Calculated properties

GGA-PBEsol run on ZnTe in F-43m finished: cell volume = 223.5 Å³, number of formula units Z = 4
r²SCAN run on In5NAs4 in R3m finished: unit cell volume (hexagonal axes, 30 atoms) = 773.2 Å³
GGA-PBEsol run on AgCuO2 in P21/c finished: unit-cell volume = 91.37 Å³, number of formula units Z = 2
GGA-PBEsol run on Ru3Pt2Ni3 in P4mm finished: unit cell volume = 101.6 Å³, number of atoms in the cell = 8
r²SCAN run on Ag7Zn3 in C2/m finished: cell volume (Z = 2) = 326.1 Å³, volume per atom = 16.31 Å³
GGA-PBEsol run on BaZnSeTe in R3m finished: unit cell volume (hexagonal axes, Z = 3) = 349.3 Å³
PET-OMat-S (machine-learned potential) run on HfZrPdZn in P4mm finished: unit-cell volume (4 atoms) = 73.96 Å³
GGA-PBEsol run on orthorhombic Cu2GeSe3 finished: volume of the unit cell (Z = 2) = 255.6 Å³, volume per atom = 21.30 Å³
GGA-PBEsol run on LaCuC2 in Amm2 finished: cell volume V = 112.2 Å³, number of formula units Z = 2
r²SCAN run on Fe3Zn13 in Amm2 finished: volume of the unit cell (Z = 2) = 431.4 Å³
GGA-PBEsol run on In6NP4As in P3m1 finished: unit-cell volume = 289.1 Å³, number of formula units Z = 1, volume per atom = 24.09 Å³
GGA-PBEsol run on Ag2CdSiSe4 in Aem2 finished: unit-cell volume = 801.3 Å³, number of atoms in the cell = 32
r²SCAN+rVV10 run on Mn2HfSe4 in Pbam finished: cell volume = 306.0 Å³, number of atoms in the cell = 14
GGA-PBE run on rock-salt BaSe in Fm-3m finished: conventional cell volume = 295.1 Å³, number of atoms in the cell = 8
PBEsol, at 300 K with vibrations, on the crystal relaxed again in that run on AuGa2 in Fm-3m finished: cell volume (Z = 4) = 228.5 Å³
PET-OMat-S (machine-learned potential) run on Ti3MoSi2 in P-3m1 finished: unit-cell volume (Z = 1) = 89.26 Å³